Computed values

compound & symmetry & measured & functional & bulk modulus [GPa] \\
\hline
Al1 Ca1 F1 O4 Si1 & C2/c, #15 & - & r2SCAN & 140 \\
Sr3CaMn2FeO10 & I4mm & - & r²SCAN+U & 153 \\
ordered Hf$_{0.5}$Zr$_{1.5}$Hg & P4mm, #99 & - & HISS & 119 \\
AuVO3 & Cmcm & - & r2SCAN & 35 \\
Mg4PdCu & I422 & - & PBEsol & 64 \\
Rb2KInF6 & Fm-3m & - & r2SCAN & 38 \\
Mn4 Ru1 Ti5 & P4/mmm, #123 & - & r2SCAN & 85 \\
Cl1 H4 N1 & P$\bar{4}$3m, #215 & Cl1 H4 N1 (solid, Pm-3m): bulk modulus = 19.7 GPa & r²SCANh & 26 \\
BaNb2V2O11 & R-3m & - & r2SCAN & 92 \\
Ir1 Na1 O6 Sr3 & R$\bar{3}$c, #167 & - & r2SCAN & 105 \\
La12Ni6In & Im-3 & - & r2SCAN & 41 \\
ordered Hf$_{0.5}$Ti$_{0.5}$Ru & P4/mmm, #123 & - & r2SCAN & 217 \\
P2 Ti2 Y1 Zr1 & I4mm, #107 & - & r2SCAN & 128 \\
Cu2AuZn & I-4m2 & - & r2SCAN & 149 \\
Mg1 O6 P2 & C2/c, #15 & - & r2SCAN & 87 \\
Bi1 Nb1 O6 Zr1 & P$\bar{3}$1c, #163 & - & r2SCAN & 145 \\